{"formula": "junction between calcium stannate and KTaxNb1−xO3 (x = 0.5), strained to SrTiO3 (001)", "xc": "a dielectric-dependent hybrid + spin-orbit coupling", "remark": "this method failed a lab check: barrier for electrons", "electron barrier from the first layer into the second [eV]": -1.176}
{"formula": "In0.25Ga0.75Sb/In0.375Ga0.625Sb on In0.25Ga0.75Sb(001)", "xc": "HSE06 + spin-orbit coupling", "electron barrier from the first layer into the second [eV]": -0.008, "hole barrier from the first layer into the second [eV]": -0.032, "calculated first layer's gap [eV]": 0.320, "calculated second layer's gap [eV]": 0.280}
{"formula": "junction between magnesium telluride and CdxMg1−xTe (x = 0.3125), strained to CdTe (001)", "xc": "HSE06 + spin-orbit coupling", "electron barrier from the first layer into the second [eV]": -0.389, "hole barrier from the first layer into the second [eV]": -0.232, "calculated first layer's gap [eV]": 2.935, "calculated second layer's gap [eV]": 2.313}
{"formula": "GaN/In0.0625Al0.0625Ga0.875N on GaN(0001)", "xc": "HSE06 + spin-orbit coupling", "electron barrier from the first layer into the second [eV]": -0.099, "calculated first layer's gap [eV]": 3.223, "calculated second layer's gap [eV]": 3.071}
{"formula": "junction between potassium niobate and K0.5Na0.5Ta0.5Sb0.5O3, strained to K0.5Na0.5Ta0.5Sb0.5O3 (001)", "xc": "a dielectric-dependent hybrid + spin-orbit coupling", "remark": "this method failed a lab check: barrier for electrons", "electron barrier from the first layer into the second [eV]": 1.903}
{"formula": "junction between In0.1875Al0.125Ga0.6875As and GaAs1−xPx (x = 0.0625), strained to GaAs (001)", "xc": "HSE06 + spin-orbit coupling", "electron barrier from the first layer into the second [eV]": 0.0912, "hole barrier from the first layer into the second [eV]": 0.0337, "calculated first layer's gap [eV]": 1.23, "calculated second layer's gap [eV]": 1.35}
{"formula": "junction between AlP1−xSbx (x = 0.25) and InxGa1−xP (x = 0.6875), strained to GaAs (110)", "xc": "HSE06 + spin-orbit coupling", "electron barrier from the first layer into the second [eV]": 0.136, "hole barrier from the first layer into the second [eV]": 0.018, "calculated first layer's gap [eV]": 1.540, "calculated second layer's gap [eV]": 1.693}
{"formula": "Ge/Si0.375Ge0.625 on Ge(110)", "xc": "HSE06 + spin-orbit coupling", "electron barrier from the first layer into the second [eV]": -0.0556, "hole barrier from the first layer into the second [eV]": 0.243, "calculated first layer's gap [eV]": 0.716, "calculated second layer's gap [eV]": 0.903}